DFT results

formula	space group	experimental value	functional	result
copper indium tin sulfide Cu2InSnS4	I-42m	-	DFT (r2SCAN)	energy above the convex hull 94 meV/atom; crystal binding energy relative to isolated atoms 3.61 eV atom⁻¹; N(EF) 0.38 per eV per atom; bare Sommerfeld coefficient 7.20 mJ/(mol K²); calculated density 4.60 g/cm³; SOC-corrected formation energy -0.450 eV atom⁻¹
Y-Sn compound Y5Sn	Cmmm	-	DFT (r2SCAN)	energy above the convex hull 114 meV/atom; crystal binding energy relative to isolated atoms 4.25 eV atom⁻¹; N(EF) 0.97 per eV per atom; bare Sommerfeld coefficient 13.68 mJ/(mol K²); calculated density 5.14 g/cm³; SOC-corrected formation energy -0.271 eV atom⁻¹
Ca-Ag-In compound Ca4Ag3In	Pmm2	-	DFT (r2SCAN)	energy above the convex hull 28 meV/atom; crystal binding energy relative to isolated atoms 2.77 eV atom⁻¹; N(EF) 0.66 per eV per atom; bare Sommerfeld coefficient 12.48 mJ/(mol K²); calculated density 4.49 g/cm³
Sr-La-Rh compound SrLaRh	P3m1	-	r2SCAN+rVV10	energy above the convex hull 129 meV/atom; crystal binding energy relative to isolated atoms 4.39 eV atom⁻¹; N(EF) 0.37 per eV per atom; bare Sommerfeld coefficient 2.64 mJ/(mol K²); calculated density 5.25 g/cm³
strontium indium silicide Sr8In2Si	Immm	-	DFT (r2SCAN)	energy above the convex hull 94 meV/atom; crystal binding energy relative to isolated atoms 2.45 eV atom⁻¹; N(EF) 0.26 per eV per atom; bare Sommerfeld coefficient 6.6 mJ/(mol K²); calculated density 3.73 g/cm³
Zr4RhIr	I422	-	DFT (r2SCAN)	energy above the convex hull 18 meV/atom; crystal binding energy relative to isolated atoms 6.55 eV atom⁻¹; N(EF) 1.13 per eV per atom; bare Sommerfeld coefficient 15.96 mJ/(mol K²); calculated density 9.06 g/cm³; SOC-corrected formation energy -0.662 eV atom⁻¹
Pu-Ni-Au compound PuNi4Au	F-43m	-	DFT (r2SCAN)	energy above the convex hull 8 meV/atom; crystal binding energy relative to isolated atoms 4.48 eV atom⁻¹; N(EF) 0.54 per eV per atom; bare Sommerfeld coefficient 7.62 mJ/(mol K²); calculated density 13.38 g/cm³; SOC-corrected formation energy -0.297 eV atom⁻¹
Sc-Zr-Cu compound Sc2ZrCu3	Cmmm	-	DFT (r2SCAN)	energy above the convex hull 31 meV/atom; crystal binding energy relative to isolated atoms 4.44 eV atom⁻¹; N(EF) 0.74 per eV per atom; bare Sommerfeld coefficient 10.44 mJ/(mol K²); calculated density 6.02 g/cm³
LaRh4In6	I-42m	-	DFT (r2SCAN)	energy above the convex hull 66 meV/atom; crystal binding energy relative to isolated atoms 4.18 eV atom⁻¹; N(EF) 0.52 per eV per atom; bare Sommerfeld coefficient 13.4 mJ/(mol K²); calculated density 8.63 g/cm³
scandium gold selenide Sc2AuSe	Cmcm	-	DFT (r2SCAN)	energy above the convex hull 4 meV/atom; crystal binding energy relative to isolated atoms 4.85 eV atom⁻¹; N(EF) 0.46 per eV per atom; bare Sommerfeld coefficient 4.36 mJ/(mol K²); calculated density 7.42 g/cm³; SOC-corrected formation energy -1.368 eV atom⁻¹
Sc-Pt-Zn-Ga compound Sc4Pt2ZnGa	R-3m	-	DFT (r2SCAN)	energy above the convex hull 29 meV/atom; crystal binding energy relative to isolated atoms 4.91 eV atom⁻¹; N(EF) 0.44 per eV per atom; bare Sommerfeld coefficient 8.40 mJ/(mol K²); calculated density 8.10 g/cm³; SOC-corrected formation energy -0.929 eV atom⁻¹
calcium nickel boride Ca2Ni3B6	Cmmm	-	DFT (r2SCAN)	energy above the convex hull 81 meV/atom; crystal binding energy relative to isolated atoms 5.38 eV atom⁻¹; N(EF) 0.26 per eV per atom; bare Sommerfeld coefficient 6.8 mJ/(mol K²); calculated density 4.63 g/cm³
Ca-Ir-Zn compound CaIr2Zn3	Cmcm	-	DFT (r2SCAN)	energy above the convex hull 44 meV/atom; crystal binding energy relative to isolated atoms 3.84 eV atom⁻¹; N(EF) 0.41 per eV per atom; bare Sommerfeld coefficient 5.88 mJ/(mol K²); calculated density 9.69 g/cm³; SOC-corrected formation energy -0.379 eV atom⁻¹
SrAu3	Pmmm	-	DFT (r2SCAN)	energy above the convex hull 54 meV/atom; crystal binding energy relative to isolated atoms 3.60 eV atom⁻¹; N(EF) 0.24 per eV per atom; bare Sommerfeld coefficient 2.28 mJ/(mol K²); calculated density 11.27 g/cm³; SOC-corrected formation energy -0.576 eV atom⁻¹
Ag-Au-In compound AgAu5In2	Pbam	-	DFT (r2SCAN)	energy above the convex hull 42 meV/atom; crystal binding energy relative to isolated atoms 3.23 eV atom⁻¹; N(EF) 0.29 per eV per atom; bare Sommerfeld coefficient 5.44 mJ/(mol K²); calculated density 14.91 g/cm³; SOC-corrected formation energy -0.125 eV atom⁻¹
Mg-Pd-Zn compound MgPdZn11	C2/m	-	DFT (r2SCAN)	energy above the convex hull 52 meV/atom; crystal binding energy relative to isolated atoms 1.81 eV atom⁻¹; N(EF) 0.29 per eV per atom; bare Sommerfeld coefficient 8.8 mJ/(mol K²); calculated density 7.22 g/cm³
Ca3Rh2Ga4	C2/m	-	DFT (r2SCAN)	energy above the convex hull 48 meV/atom; crystal binding energy relative to isolated atoms 3.83 eV atom⁻¹; N(EF) 0.48 per eV per atom; bare Sommerfeld coefficient 10.26 mJ/(mol K²); calculated density 5.31 g/cm³
palladium silicide Pd5Si	Cmcm	Pd5Si (monoclinic, P21): density 10.76 g/cm³ (calculated from X-ray cell)	DFT (r2SCAN)	energy above the convex hull 72 meV/atom; crystal binding energy relative to isolated atoms 4.54 eV atom⁻¹; N(EF) 0.58 per eV per atom; bare Sommerfeld coefficient 8.16 mJ/(mol K²); calculated density 10.62 g/cm³
Rb-Pt compound RbPt3	Pmmn	-	DFT (r2SCAN)	energy above the convex hull 37 meV/atom; crystal binding energy relative to isolated atoms 4.62 eV atom⁻¹; N(EF) 0.57 per eV per atom; bare Sommerfeld coefficient 5.36 mJ/(mol K²); calculated density 10.31 g/cm³; SOC-corrected formation energy -0.145 eV atom⁻¹
La3RuPd	P-1	-	DFT (r2SCAN)	energy above the convex hull 52 meV/atom; crystal binding energy relative to isolated atoms 4.91 eV atom⁻¹; N(EF) 0.78 per eV per atom; bare Sommerfeld coefficient 9.20 mJ/(mol K²); calculated density 7.25 g/cm³
BaAlSn	P-6m2	-	DFT (r2SCAN)	energy above the convex hull 15 meV/atom; crystal binding energy relative to isolated atoms 3.53 eV atom⁻¹; N(EF) 0.45 per eV per atom; bare Sommerfeld coefficient 3.15 mJ/(mol K²); calculated density 4.81 g/cm³; SOC-corrected formation energy -0.563 eV atom⁻¹
Y-Au-Al compound Y2Au2Al	P4/mbm	-	DFT (r2SCAN)	energy above the convex hull 100 meV/atom; crystal binding energy relative to isolated atoms 4.55 eV atom⁻¹; N(EF) 0.65 per eV per atom; bare Sommerfeld coefficient 7.70 mJ/(mol K²); calculated density 8.81 g/cm³; SOC-corrected formation energy -0.845 eV atom⁻¹
W-Fe-Pt compound W2FePt	P4/mmm	-	DFT (r2SCAN)	energy above the convex hull 190 meV/atom; crystal binding energy relative to isolated atoms 6.55 eV atom⁻¹; N(EF) 0.47 per eV per atom; bare Sommerfeld coefficient 4.44 mJ/(mol K²); calculated density 17.64 g/cm³; SOC-corrected formation energy 0.031 eV atom⁻¹
Y-Fe-Al compound Y2Fe5Al5	Pmmm	-	DFT (r2SCAN)	energy above the convex hull 86 meV/atom; crystal binding energy relative to isolated atoms 4.40 eV atom⁻¹; N(EF) 0.53 per eV per atom; bare Sommerfeld coefficient 15.1 mJ/(mol K²); calculated density 5.04 g/cm³
radium osmium oxide Ra3OsO6	I4/m	-	DFT (r2SCAN)	energy above the convex hull 19 meV/atom; crystal binding energy relative to isolated atoms 5.20 eV atom⁻¹; N(EF) 0.24 per eV per atom; bare Sommerfeld coefficient 5.7 mJ/(mol K²); calculated density 8.99 g/cm³; SOC-corrected formation energy -2.247 eV atom⁻¹
Y-Pd-In compound Y2Pd4In3	Cmce	-	DFT (r2SCAN)	energy above the convex hull 59 meV/atom; crystal binding energy relative to isolated atoms 4.31 eV atom⁻¹; N(EF) 0.51 per eV per atom; bare Sommerfeld coefficient 10.71 mJ/(mol K²); calculated density 8.60 g/cm³
Y2Mn2Ge2C	C2/m	-	DFT (r2SCAN)	energy above the convex hull 0.0 meV/atom; crystal binding energy relative to isolated atoms 4.96 eV atom⁻¹; N(EF) 0.41 per eV per atom; bare Sommerfeld coefficient 6.72 mJ/(mol K²); calculated density 6.12 g/cm³
terbium (Tb)	R-3m	Tb (P63/mmc): Sommerfeld coefficient 4.1 mJ/(mol K²); Tb (hcp, P63/mmc): density 8300 kg/m³, or 8.3 g/cm³	DFT (r2SCAN)	energy above the convex hull 0.0 meV/atom; N(EF) 0.86 per eV per atom; bare Sommerfeld coefficient 2.02 mJ/(mol K²); calculated density 8.11 g/cm³; total mag. moment w/o 4f contribution 0.00 μB per formula unit
ScTi3	Pmm2	-	DFT (r2SCAN)	energy above the convex hull 78 meV/atom; crystal binding energy relative to isolated atoms 4.44 eV atom⁻¹; N(EF) 0.70 per eV per atom; bare Sommerfeld coefficient 6.64 mJ/(mol K²); calculated density 4.15 g/cm³
Y-Ru-Ga compound Y8RuGa2	C2/m	-	DFT (r2SCAN)	energy above the convex hull 76 meV/atom; crystal binding energy relative to isolated atoms 4.41 eV atom⁻¹; N(EF) 0.65 per eV per atom; bare Sommerfeld coefficient 16.9 mJ/(mol K²); calculated density 5.37 g/cm³
Li3Sn2	P21/m	-	DFT (r2SCAN)	energy above the convex hull 10 meV/atom; crystal binding energy relative to isolated atoms 2.62 eV atom⁻¹; N(EF) 0.17 per eV per atom; bare Sommerfeld coefficient 2.05 mJ/(mol K²); calculated density 4.32 g/cm³; SOC-corrected formation energy -0.371 eV atom⁻¹
Mg-Zr-Pt compound MgZrPt2	Fm-3m	-	DFT (r2SCAN)	energy above the convex hull 26 meV/atom; crystal binding energy relative to isolated atoms 5.72 eV atom⁻¹; N(EF) 0.50 per eV per atom; bare Sommerfeld coefficient 4.68 mJ/(mol K²); calculated density 12.13 g/cm³; SOC-corrected formation energy -1.006 eV atom⁻¹